Simulation summary

Q: What does HSE06 give for Al on Ga's site next to interstitial O in beta-Ga2O3 (space group C2/m)?
A: The metastable (0/−) defect level above the top of the valence band is 3.58 eV, the metastable (0/−) defect level below the bottom of the conduction band is 0.60 eV, the metastable (−/2−) defect level above the top of the valence band is 2.93 eV and the metastable (−/2−) defect level below the bottom of the conduction band is 1.25 eV.

Task: estimate the r2SCAN result for tetragonal silica (space group #122) (at 600 K).
Answer: v_median of heat-carrying phonons 5.2 km s⁻¹

Q: What does r2SCAN give for orthorhombic Mg2TiRh3 (space group #65)?
A: The L* is 75, the CIELAB a* is 2, the CIE 1976 b* coordinate is -2 and the CIELAB chroma C* is 3.

Q: What does r2SCAN+rVV10 give for monoclinic SbP5 (space group #8) (at 600 K)?
A: The median mean free path of heat-carrying phonons is 11 nm, the v_median of heat-carrying phonons is 2.7 km s⁻¹ and the median relaxation time of heat-carrying phonons is 3.4 ps.

Q: What does r2SCAN+U+rVV10 give for monoclinic Mn(SO4)(OH)·2H2O (space group #14)?
A: The ∂E_g/∂p is 67.2 meV/GPa, the calculated ∂E_g/∂(ln V) is -3.17 eV, the calculated hydrostatic deformation potential of the lowest direct gap (dE/d ln V) is -3.18 eV, the relative change in magnetic moment per unit volumetric strain, (dM/M)/(dV/V) is 0.09 and the bulk modulus (K) is 47.2 GPa.

Task: estimate the r2SCAN result for orthorhombic ScMgAgSn (space group #47).
Answer: bulk modulus 72 GPa

Q: What does r2SCAN+U give for tetragonal CaV4O9 (space group #85)?
A: The bulk modulus is 65 GPa.

Q: What does r2SCAN give for trigonal FrY(SeO4)2 (space group #147)?
A: The mean Bader effective charge Q_B of Fr is 0.94 e, the mean Bader effective charge Q_B of Y is 2.37 e, the mean Bader effective charge Q_B of Se is 3.03 e and the mean Bader effective charge Q_B of O is -1.17 e.

Task: estimate the r2SCAN result for tetragonal MgRhPd2B (space group #123).
Answer: density of states at the Fermi level 0.045 per eV per atom

Q: What does r2SCAN + spin-orbit coupling give for p-type carriers in monoclinic SrInF5 (space group #15) (remark: The holes are so heavy that they may hop rather than move in bands, which the calculation assumes)?
A: The highest power factor normalised by the relaxation time at room temperature is 8.8 ×10¹⁰ W/(m K² s), the highest power factor normalised by the relaxation time at 600 K is 9.6 ×10¹⁰ W/(m K² s) and the highest power factor normalised by the relaxation time at 900 K is 8.8 ×10¹⁰ W/(m K² s).

Q: What does r2SCAN+rVV10 shifted to the HSE06 gap give for triclinic C18H22N4O8 (space group #2)?
A: The refractive index at 589 nm in a direction 26° from the b axis is 1.52, the refractive index for 589 nm light polarised at an angle of 46° to the a-axis is 1.98 and the refractive index (589 nm, 45° from c) is 2.21.

Q: What does rVV10 give for monoclinic TaNi3?
A: The spin magnetic moment of Ni is 0.00 μ_B.